[r²SCAN] CaW2Si2C (space group P4/mmm): volume-specific absorption cross-section σ_abs/V of a small sphere in H₂O (400–700 nm) = 14 μm²/μm³, volume-specific absorption cross-section σ_abs/V of a small sphere in H₂O (700–1350 nm) = 4.7 μm²/μm³
[r²SCAN with HSE06 band edges] MgTa2Ir3Sb3 (space group Cc), O on Sb's site, site 4a at 0.27 0.42 0.75 (remark: further charges may be stable): (0/-) level relative to the valence band maximum = 0.18 eV, (0/-) level's depth below the conduction band minimum = 1.34 eV, (-/3-) level relative to the valence band maximum = 0.71 eV, (-/3-) level's depth below the conduction band minimum = 0.81 eV
[r²SCAN] NiPd4Ag (space group P4/mmm): fractional change in magnetic moment per fractional change in volume = 0.30, bulk modulus B = 167 GPa
[PET-OMat-S (machine-learned potential)] ZrSnSe4 (space group I-4) (remark: doubtful: it relaxed to a cell whose proportions differ from the given one's by over 8%): ΔE_f = -0.7 eV per atom
[r²SCAN-L] Ag3TeF8 (space group C222): density of states within about 0.4 eV of the Fermi energy = 0.471 states/eV per atom
[r²SCAN] Li2PuCl6 (space group P42/mnm): hull distance = 1 meV/atom, cohesive energy per atom = 3.65 eV per atom, mass density = 3.59 g cm⁻³, ΔH_f (incl. SOC) = -2.095 eV per atom
[r²SCAN] GaAlSn (space group F-43m): dip position in the reflection spectrum = 410 nm, reflectivity at the dip = 51 %
[r²SCAN with hybrid band edges] a-Al0.6La0.4O1.5/4H-SiC gate stack (remark: a learned potential made the glass): hole tunneling barrier = 2.18 eV
[r²SCAN] AlPO4 (space group P21): largest electro-optic tensor element r_ij = 0.32 pm/V, largest EO figure of merit n³r = 0.98 pm/V, maximum electro-optic figure of merit n³r/ε (ε along the field) = 0.26 pm/V
[HSE] PdZn2 (space group Fm-3m), on the lattice of PdAl2: lowest q = 0 optical phonon frequency ν_opt (minus sign if imaginary) = 154.2 cm-1
[r²SCAN+rVV10] Nb5Se4(110)/B4C(010): minimum atom–atom distance between film and substrate = 2.03 Å
[r²SCAN] Ca4Ga5As (space group Pm): volume = 23 Å³/atom
[r²SCAN+rVV10] a-Ge0.21Sb0.13Te0.66 (remark: a learned potential made the glass; its conductivities tend to be high): Cahill-Watson-Pohl minimum thermal conductivity at T = 300 K = 0.24 W/(m·K), Cahill–Pohl κ_min(T → ∞) = 0.24 W/(m·K), longitudinal acoustic (LA) sound velocity v_LA = 2.24 km s⁻¹, transverse sound velocity = 1.20 km s⁻¹
[r²SCAN+U] Cu3Mn4O12 (space group Immm): volume = 9 Å³/atom
[r²SCAN with spin–orbit coupling] Mg3Zr2TiN6 (space group C2/m) (remark: The undoped crystal's own electrons and holes change the coefficient by 10 μV/K or more up to 10¹⁸ per cm³ at 900 K, and the second set's often at heavier doping and lower temperature too. Those values hang on the gap, and on giving electrons and holes the same relaxation time. r2SCAN usually makes a gap too narrow. HSE06 gives these bands a gap of 1.72 eV): ratio of electrical conductivity to relaxation time at 600 K without doping = 0.00022 ×10¹⁸ per Ω m s, ratio of electrical conductivity to relaxation time at 900 K without doping = 0.016 ×10¹⁸ per Ω m s
[r²SCAN+U] MnSnO4 (space group I41md): electron effective mass = 1.10 m0
[HSE] CaYCuAl (space group F-43m) (remark: without LO-TO splitting): highest phonon wavenumber at q = 0 (without LO–TO splitting) = 242 cm-1
[r²SCAN+rVV10] La4BBr5 (space group C2/m): occupation n_4p per Br atom = 5.3, barycentre of the filled part of the Br 4p band referenced to the Fermi energy = -5.16 eV
[r²SCAN+U] FeAlW2O8 (space group P-1): occupation n_2p per O atom = 5.0, normalized first moment of the occupied O 2p projected density of states about the VBM = -4.56 eV
[r²SCAN+rVV10] Pb3Bi2Te2Se4 (space group R-3m): energy spacing of the two uppermost valence bands = 0.34 eV
[PET-OMat-S (machine-learned potential)] Sc2NiSb (space group Amm2) (remark: without LO-TO splitting): highest phonon wavenumber at q = 0 (without LO–TO splitting) = 233 cm-1
[r²SCAN+rVV10] TaC(100)/Mo2N(001): work of separation (WoS) = 4.04 J/m2, minimum atom–atom distance between film and substrate = 2.15 Å, contact potential difference = -0.0615 eV
[r²SCAN] CaYPd4 (space group F-43m): N_3d(E_F) of Ca in states/(eV·Ca atom) = 0.22, N_4d(E_F) of Y in states/(eV·Y atom) = 0.81, N_4d(E_F) of Pd in states/(eV·Pd atom) = 0.38
[r²SCAN] YAsSe (space group Pnma): mean phonon frequency ⟨ω⟩ for Y atoms = 144 cm-1, mean phonon frequency ⟨ω⟩ for As atoms = 143 cm-1, mean phonon frequency ⟨ω⟩ for Se atoms = 152 cm-1
[r²SCAN] K3Y(BO3)2 (space group Pnnm) (remark: without LO-TO splitting): highest phonon wavenumber at q = 0 (without LO–TO splitting) = 1339 cm-1
[HSE] Cs2PbCl2At2 (space group I4/mmm), at 1.5 GPa: lowest q = 0 optical phonon frequency ν_opt (minus sign if imaginary) = 20.64 cm-1
[r²SCAN] K2PdH4 (space group I4/mmm): mass density = 2.42 g cm⁻³, energy relative to the most stable decomposition products = -34 meV/atom, cohesive energy per atom = 2.52 eV per atom
[r²SCAN] LaPtZn (space group P-62m): modulus of the zinc nuclear quadrupole coupling e²Qq/h = 10.1 MHz, highest ν_NQR(Zn) = 3.02 MHz
[r²SCAN+D3(BJ)] CaMgSbI, sheet, two layers, turned 180°, I over Ca: bilayer binding energy = 0.179 J/m2
[HSE] LuYO3 (space group R-3): minimum vertical separation between the two lowest conduction bands near the CBM (HSE06, up to 5 eV) = 1.54 eV
[r²SCAN] V5Al4 (space group I4/mmm): incompressibility = 129 GPa
[vdW-DF3-opt2] corundum-type Mg4Ta2O9: ΔE_f = -3.0 eV per atom